{"compound": "Ag2 Ge1 Hg1 Se4", "space_group": "Pmn21", "method": "the study of doping limits (r2SCAN+rVV10, against HSE06's band edges)", "depth of the n-type pinning level below the bottom of the conduction band [eV]": -0.068}